Simulation summary

BiCuF6 [#148] was studied in r²SCAN+U, where its largest spin moment within a sphere equals 1.19 μB.
Cu2ZnIrO6 [#1] was studied in r2SCAN, where its Neel temperature equals 194 K, its mean field temperature equals 339 K, its Curie Weiss temperature equals -218 K, its magnon bandwidth equals 203 meV and its fastest magnon speed equals 48 km/s.
Within r2SCAN, Hf2PdAl [#129] is found to have a unscreened plasma energy of free electrons of 3.20 eV, a least unscreened plasma energy over polarisations of 2.33 eV, a lowest plasmon of 15.64 eV, a plasmonic quality −ε1/ε2 at 633 nm of 0.13, a sunlight absorbed by an opaque piece of 43 % and a daylight through a 10 nm film of 27 %.
Within r2SCAN, CsPuNbO6 [Imma] is found to have a calculated band gap of 0.51 eV.
C2/m TaAs2(100) on Pm-3m SrTiO3(110) was studied in r²SCAN+rVV10 with HSE06 band edges (remark: this method failed a lab check: a barrier's change between two metals on one substrate), where its electron barrier equals 0.101 eV and its hole barrier equals 3.23 eV.
RbTlSnBr4 [#107] was studied in r²SCAN+rVV10, where its distance to the next valence band equals 2.34 eV.
Within r²SCAN+D3(BJ), HfSnPtSe6 [#146] is found to have a hole mass (harmonic mean over directions) of 0.562 m_e.
NbWMo3 [#12] was studied in r2SCAN, where its bulk modulus equals 261 GPa.
A Si_B center in Bi3B5O12 [#62] (site 4c at 0.2 0.25 0.99) was studied in HSE06, where its transition level above valence band (+1/-1) equals 3.95 eV and its transition level below conduction band (+1/-1) equals 0.75 eV.
Cu(HSeO3)2·2H2O [#14] was studied in r²SCAN+U+rVV10, where its mean Bader basin volume (Cu) equals 9.7 Å³, its mean Bader basin volume (H) equals 1.7 Å³, its mean Bader basin volume (Se) equals 13.8 Å³ and its mean Bader basin volume (O) equals 15.3 Å³.
NiZn5 [Amm2] was studied in r2SCAN, where its mean Bader charge (Ni) equals -0.28 e and its mean Bader charge (Zn) equals 0.06 e.
Ti6Zn5Ga [#65] was studied in r2SCAN, where its electrons per atom (filled shells, Ga 4p) equals 3.0 and its band centre from the Fermi level (filled shells, Ga 4p) equals -2.98 eV.
Within r2SCAN, NbWFe4 [#164] is found to have an elastic constant (C11) of 355 GPa, an elastic constant (C12) of 135 GPa, an elastic constant (C13) of 121 GPa, an elastic constant (C33) of 359 GPa, an elastic constant (C44) of 92.9 GPa and an elastic constant (C14) of 5.7 GPa.
Within r²SCAN+U, the (001) surface of Ca5FeSi6O18 [P-1] (ending in Si over 2 O) is found to have an outer atoms move out from slab middle (Si) of -0.78 Å.
Within r2SCAN, Pd4Cu2B [C2/m] is found to have a field gradient Vzz (Cu) of -1.84 ×10²¹ V/m², a field gradient's asymmetry (Cu) of 0.13, a quadrupole coupling size (Cu) of 9.79 MHz, a highest NQR line (Cu) of 4.91 MHz, a field gradient Vzz (B) of -0.30 ×10²¹ V/m² and a field gradient's asymmetry (B) of 0.01.
Within r²SCAN+rVV10, Cs3Sc3ZrS8 [#166] is found to have an electron density of states mass of 0.63 m_e, an effective density of conduction states at 300 K of 1.2e+19 per cm³, a distance to the next conduction band of 0.24 eV, a hole mass of 0.74 m_e, a hole density of states mass of 2.0 m_e and an effective density of valence states at 300 K of 7.3e+19 per cm³.
Within PBEsol, Ca3Cu2Zn2P4 [P-3m1] (-3% uniaxial strain along [0001]) is found to have an energy relative to the unstrained cell of 4.725 meV/atom and a uniaxial stress, positive in tension of -2.834 GPa.
Within HSE06+D3(BJ), In2GaTe2S [#99] is found to have a density of states within about 0.2 eV of the Fermi level of 0.271 states/eV per atom.
Within PET-MAD-S 1.6 (machine-learned potential), CsTlSnF6 [P312] is found to have an energy of formation of -2.71 eV per atom.
Within derived from VASP (r²SCAN) and from the RPA on formation and cohesion (on r²SCAN's orbitals), B2 ScPt [Pm-3m] is found to have an excess of the RPA's formation energy over the functional's of 0.05 eV per atom.
Ba6Sr3Mg [#11] was studied in r2SCAN, where its energy of formation equals -0.01 eV per atom.
YPt5Al2 [#139] was studied in r2SCAN, where its resistivity rise at 300 K equals 0.36 % per K, its resistivity at 77 K equals 1.9 μΩ cm, its resistivity of 8nm wire along best of three axes at 300 K equals 37 μΩ cm, its current weighted mean free path at 300 K equals 27 nm, its Drude lifetime at 300 K equals 28 fs and its electronic thermal conductivity by Wiedemann Franz at 300 K equals 71 W/(m K).
TiW2C2 [#71] was studied in r²SCAN+D3(BJ), where its volume equals 11.6 Å³ per atom.
In experiments on ZrS2 (P-3m1), the band gap is 1.82 eV. Within HSE06, zirconium disulfide [#12] is found to have a calculated band gap of 1.79 eV.